Simulation summary

r²SCAN predicts that Y2BeSi2 (Cmcm) has a formation energy from the elements of -0.75 eV per atom. r2SCAN+rVV10 gives glassy (SnO$_2$)$_{0.571}$(In$_2$O$_3$)$_{0.143}$(ZnO)$_{0.286}$ (remark: a learned potential made the glass) a harmonic vibrational heat capacity per unit mass at 100 K of 0.172 J/g·K, a harmonic vibrational heat capacity per unit mass at 150 K of 0.251 J/g·K, a harmonic vibrational heat capacity per unit mass at 200 K of 0.312 J/g·K, a harmonic vibrational heat capacity per unit mass at 250 K of 0.356 J/g·K, a harmonic vibrational heat capacity per unit mass at 300 K of 0.389 J/g·K and a harmonic vibrational heat capacity per unit mass at 400 K of 0.430 J/g·K. HSE gives As4Te3 (R-3m) a calculated band-gap energy (incl. SOC) of 0.00 eV. r2SCAN+rVV10 predicts that K$_5$AuO$_2$Br$_2$ (Pbam) has a formation energy from the elements of -1.53 eV per atom. r²SCAN gives Cu2MnSiS4 (I-42m) (at 600 K) a frequency at which the normalised accumulated lattice thermal conductivity reaches 50% of 36 cm^-1 and a frequency at which the normalised accumulated lattice thermal conductivity reaches 90% of 73 cm^-1. r²SCAN predicts that the Ta-Nb-Pd compound Ta$_2$Nb$_2$Pd (Fmmm) has a magnitude of C$_Q$(Nb) of 29.7 MHz, a highest ν$_{NQR}$(Nb) of 4.93 MHz, a principal EFG component V$_{zz}$ at the Pd site of -4.73 ×10²¹ V/m², an asymmetry parameter of the electric field gradient at Pd of 0.24, a magnitude of C$_Q$(Pd) of 75.6 MHz and a highest ν$_{NQR}$(Pd) of 22.4 MHz. GGA-PBEsol predicts that NiSiO$_3$ (R-3) (using the NiGeO$_3$ cell parameters) has a lowest q = 0 optical phonon frequency ν$_{opt}$ (minus sign if imaginary) of 161.4 cm^-1. HSE06 + SOC predicts that rubidium platinum selenide (RbPt$_2$Se$_3$) (R-3m) has an intrinsic thermopower at 900 K of -610 μV/K. HSEsol gives sodium indium aluminum telluride (Na$_2$InAlTe$_4$) (I-4) a calculated bandgap energy of 2.57 eV. r²SCAN gives the Sc-Zr-Ir-Ga compound ScZrIr$_2$Ga$_4$ (Amm2) an imaginary part of the dielectric constant due to interband transitions at 0.5 eV of 62, an imaginary part of the dielectric constant due to interband transitions at 0.75 eV of 33, an imaginary part of the dielectric constant due to interband transitions at 1 eV of 26, an imaginary part of the dielectric constant due to interband transitions at 1.25 eV of 21, an imaginary part of the dielectric constant due to interband transitions at 1.5 eV of 23 and an imaginary part of the dielectric constant due to interband transitions at 2 eV of 17. r2SCAN+U predicts that CsV(SO4)2 (P-3) (at 300 K) has a frequency at which the normalised accumulated lattice thermal conductivity reaches 50% of 65 cm^-1 and a frequency at which the normalised accumulated lattice thermal conductivity reaches 90% of 331 cm^-1. HSE06 + SOC predicts that electron transport in gold sulfide (AuS) (C2/m) has a Seebeck coefficient at 300 K and a carrier concentration of 1e+18 cm⁻³ of -493 μV/K, a Seebeck coefficient at 300 K and a carrier concentration of 1e+19 cm⁻³ of -297 μV/K, a Seebeck coefficient at 300 K and a carrier concentration of 1e+20 cm⁻³ of -116 μV/K and a Seebeck coefficient at 300 K and a carrier concentration of 1e+21 cm⁻³ of -27 μV/K. r²SCAN gives the Zn-Ga-Al compound ZnGa$_5$Al$_4$ (I4) a magnitude of C$_Q$(Al) of 4.97 MHz and a highest ν$_{NQR}$(Al) of 1.42 MHz. r2SCAN+rVV10 predicts that glassy (HfO$_2$)$_{0.8}$(BaO)$_{0.2}$ (remark: a learned potential made the glass; this method failed its lab check; its conductivities tend to be low) has a k$_{AF}$ (T = 600 K) of 0.801 W m⁻¹ K⁻¹. r²SCAN gives CaLa2SnO6 (R-3) a magnitude of C$_Q$(O) of 2.33 MHz and a highest ν$_{NQR}$(O) of 0.628 MHz. r²SCAN gives BaSbO$_2$Cl (Cmcm) an elastic shear modulus of 23 GPa and a Young's modulus of elasticity of 60 GPa. r2SCAN+rVV10 predicts that trigonal HgCeCsBr6 (P312) has a μ_0M_s of 0.032 T. r²SCAN predicts that Ni$_6$Ga$_3$GeAs$_2$ (Pmn2$_1$) has a D$_{calc}$ of 8.15 g/cc, an E$_{coh}$ of 4.16 eV per atom and a density of states at the Fermi energy of 0.296 per eV per atom. r²SCAN gives nickel gallium antimonide (Ni$_4$GaSb$_{12}$) (Im-3) an elastic shear modulus of 33.5 GPa, a Young's modulus of elasticity of 88.2 GPa, a Poisson's ratio (μ) of 0.32, a D$_{calc}$ of 7.47 g/cc, a bulk modulus under hydrostatic loading of 79.7 GPa and a universal anisotropy index A^U of 0.48. r²SCAN gives rubidium sodium indium oxide (Rb$_2$Na$_3$InO$_4$) (Pnnm) a mean Bader charge on rubidium atoms of 0.80 e, a mean Bader charge on sodium atoms of 0.84 e, a mean Bader charge on indium atoms of 1.65 e and a mean Bader charge on oxygen atoms of -1.45 e. GGA-PBEsol gives Sr$_2$AgAuCo$_2$Si$_4$ (C222) a formation energy from the elements of -0.38 eV per atom. r2SCAN+rVV10 predicts that tantalum selenide (TaSe$_2$) (P6$_3$mc) has a R(450 nm) of 21 %, a R(550 nm) of 34 %, a R(633 nm) of 50 % and a R(650 nm) of 52 %. HSE gives Ge$_3$P$_4$ (P-43m) (temperature: 300) a HSE06 BTE lattice thermal conductivity κ$_L$ in the best-conducting direction at 300 K of 24.67 W m⁻¹ K⁻¹, a HSE06-BTE average κ$_{lat}$ at 300 K with no isotope scattering of 29.92 W m⁻¹ K⁻¹, a HSE06-BTE ratio of four-phonon to total scattering for heat-conducting modes at T = 300 K of 6.4 %, a Λ$_{50}$ at 300 K (phonon BTE, HSE06) of 97.6 nm, an a-axis lattice thermal conductivity at 300 K (BTE, HSE06) of 24.67 W m⁻¹ K⁻¹ and a HSE06 phonon thermal conductivity in the b direction at 300 K from Boltzmann transport theory of 24.67 W m⁻¹ K⁻¹. BLYP gives In$_5$P$_2$N$_2$Sb (Cm) (remark: doubtful: it includes the strain energy of another functional's geometry) a formation energy from the elements of 0.10 eV per atom. HSE gives zinc mercury telluride (ZnHgTe$_2$) (P3m1) a lowest q = 0 optical phonon frequency ν$_{opt}$ (minus sign if imaginary) of 20.62 cm^-1. r²SCAN gives gadolinium cobalt boride (GdCo$_4$B) (P6/mmm) a K$_0$ of 160 GPa. PET-MAD-S 1.6 (machine-learned potential) predicts that Sn substituting for Ga (site 1 of 2) in ScInGaN3 (C2/m) (1 in 4) has a substitution energy E$_{sub}$ of 0.55 eV. r²SCAN predicts that the Y-Ag-Al compound Y$_2$Ag$_5$Al$_5$ (Pmmm) has a mean Bader charge on yttrium atoms of 1.71 e, a mean Bader charge on silver atoms of -1.29 e and a mean Bader charge on aluminum atoms of 0.61 e. r2SCAN+rVV10 gives C15H14BrMnN2O3S (P-1) an energy above hull (E$_{hull}$) of 259 meV per atom, an E$_{coh}$ of 4.92 eV per atom and a D$_{calc}$ of 1.86 g/cc. r²SCAN predicts that Y3Zn9Al2 (Immm) has a distance between nearest zinc atoms of 2.51 Å, a first-neighbor distance r(Zn–Al) of 2.55 Å and a first-neighbor distance r(Y–Zn) of 3.01 Å. r²SCAN gives La(OH)Se (P21/m) a principal EFG component V$_{zz}$ at the Se site of 1.37 ×10²¹ V/m² and an asymmetry parameter of the electric field gradient at Se of 0.81. r2SCAN+rVV10 predicts that Li3CmI6 (C2) has a first-neighbor distance r(Li–I) of 2.94 Å and a d$_{NN}$(Cm–I) of 3.07 Å.